Calculated properties

| Crystal | Symmetry | Method | Remark | Result |
|---|---|---|---|---|
| Ga₁₂InY₄ | Im3̄m | r2SCAN | - | unscreened free-electron (Drude) plasma energy 4.53 eV; lowest bulk plasmon energy 13.85 eV; localized surface plasmon resonance quality factor −ε1/ε2 at 633 nm 0.42; solar absorptivity of the opaque material 29 %; fraction of daylight transmitted by a 10-nm-thick film 14 %; average interband ε₂ between 800 and 2500 nm 59 |
| TaTe₅ | Cmcm | vdW-DF3-opt2 | - | crystal density 7.46 g cm⁻³; formation energy with respect to competing phases 52 meV per atom; density of states at the Fermi level 0.49 per eV per atom |
| GdSrLiSe₃ | C2/m | r2SCAN+rVV10 shifted to the HSE06 gap | - | c-axis refractive index at 589 nm 2.53; index of refraction for 589 nm light polarized perpendicular to the bc-plane 2.60; refractive index n along [010] at λ = 589 nm 2.61 |
| Cd₂AgTeO₆ | P1 | r2SCAN | - | splitting between the top valence band and the next same-spin band 0.31 eV |
| ZnIO₄H | Cc | r2SCAN+rVV10 | - | E_f -0.85 eV atom⁻¹ |
| VO₂F | Cc | the RPA on formation and cohesion (on r2SCAN's orbitals) | - | RPA energy of formation ΔEf -2.40 eV atom⁻¹ |
| AuClF₂ | Pnna | r2SCAN+rVV10 | - | volume per atom 17.6 Å3/atom |
| amorphous In77Ga17Sn6 oxide | - | r2SCAN+rVV10 | a learned potential made the glass | harmonic vibrational heat capacity per unit mass at 100 K 0.168 kJ/(kg K); harmonic vibrational heat capacity per unit mass at 150 K 0.245 kJ/(kg K); harmonic vibrational heat capacity per unit mass at 200 K 0.303 kJ/(kg K); harmonic vibrational heat capacity per unit mass at 250 K 0.346 kJ/(kg K); harmonic vibrational heat capacity per unit mass at room temperature 0.376 kJ/(kg K); harmonic vibrational heat capacity per unit mass at 400 K 0.414 kJ/(kg K) |